{"formula": "BaSr₃Ir", "sg": "P2₁, monoclinic", "case": "(100) facet, outermost layer Sr, subsurface Ba", "xc": "r²SCAN+rVV10", "shift of the outer Sr atoms toward the vacuum, relative to the slab midplane [Å]": -0.19}
{"formula": "CeMgGa", "sg": "P-62m, hexagonal", "case": "(10-10) facet, outermost layer Ce, subsurface Ga", "xc": "r2SCAN meta-GGA", "shift of the outer Ce atoms toward the vacuum, relative to the slab midplane [Å]": -0.13}